NaAgIrCl6 [P-31c] by DFT-r2SCAN → net spin moment 0.11 μ_B/atom
Y3Rh8Pt [R-3m] by DFT-r2SCAN → calculated fundamental gap including spin–orbit effects 0.00 eV